DFT results

formula  symmetry  system  functional  result
high-temperature hexagonal BaAl2O4  -  +1.5% strain along the [1-100] axis, no transverse cell relaxation  HSE06  lowest Γ-point phonon frequency excluding acoustic modes (imaginary reported as negative) 28.38 cm-1
CsSrVO4  P21/m  -  r2SCAN  Sr quadrupolar coupling magnitude 31.0 MHz; Sr NQR frequency ν_NQR (highest line) 5.10 MHz; main component Vzz of the EFG tensor at V -3.03 ×10²¹ V/m²; asymmetry parameter of the electric field gradient at V 0.11; V quadrupolar coupling magnitude 3.81 MHz; V NQR frequency ν_NQR (highest line) 0.815 MHz
Ta4SnC2  Cmcm, no. 63  -  the Boltzmann equation for a metal (on r2SCAN's electron-phonon coupling, with PBEsol's spin-orbit correction)  electron λ_mfp (300 K, r2SCAN, any SOC correction applied) 2.8 nm; phonon-limited electrical resistivity at 300 K (r2SCAN, including any spin-orbit correction) 91.73 micro-ohm cm; r2SCAN resistivity of a square wire of width 8 nm at 300 K, including any spin-orbit correction 79.5 micro-ohm cm; r2SCAN Drude scattering time τ of electrons at 300 K, including any SOC correction 7.1 fs; maximum-to-minimum directional resistivity ratio 1.99; electrical resistivity due to phonon scattering at 300 K along the least resistive direction 64.96 micro-ohm cm
MgCu3  Pm-3m, no. 221  -  r2SCAN  crystallographic density Dx 6.92 g/cm3; formation energy with respect to competing phases 69 meV atom⁻¹; atomization energy per atom 3.37 eV/atom; DOS at EF 0.30 per eV per atom